First-principles data

We ran DFT (PBE) on Zn₃MgO₄ (No. 38) and found that its unit-cell volume is 206.4 Å³ and its number of atoms in the cell is 16.
We ran PET-MAD-S 1.6 (machine-learned potential) on ZnCu₂GeS₄ (No. 42) and found that its unit-cell volume (Z = 4) is 593.8 Å³.
We ran DFT (PBEsol) on Zn₂Ag₇Pd₂Ru₄Ge₃ (No. 123) and found that its unit cell volume is 266.4 Å³ and its number of formula units Z is 1.
When WSr₂NaO₆ (No. 14) is calculated with r2SCAN meta-GGA, the conventional cell volume is 278.0 Å³ and the number of formula units Z is 2.
When Ag₃Mg₁₃ (No. 187) is calculated with r2SCAN meta-GGA, the conventional cell volume is 327.0 Å³ and the number of formula units Z is 1.
We ran EAM (force field) on TiAl2 (Cmmm) and found that its cell volume V (12 atoms) is 205.5 Å³ and its volume per atom is 17.12 Å³.
When Ti₅ZrC₂N₂ (No. 5) is calculated with MACE-MPA-0 (machine-learned potential), the volume of the conventional unit cell is 243.1 Å³, the number of atoms in the cell is 20 and the volume per atom is 12.16 Å³.
When trigonal V₆C₅ is calculated with r2SCAN meta-GGA, the volume of the conventional unit cell is 320.1 Å³ and the number of formula units Z is 3.
When ZnNi₄B₄ (No. 59) is calculated with r2SCAN meta-GGA, the volume of the unit cell (18 atoms) is 154.3 Å³.
When SnGeSi3 (R3m) is calculated with DFT (PBEsol), the conventional cell volume (hexagonal axes) is 696.0 Å³ and the number of formula units Z is 6.
We ran r2SCAN meta-GGA on CdNi2TeO6 (R3) and found that its unit cell volume (hexagonal axes) is 336.9 Å³ and its number of formula units Z is 3.
When InGa4P2As3 (Imm2) is calculated with HSE06 hybrid DFT, the conventional cell volume is 457.1 Å³ and the number of formula units Z is 2.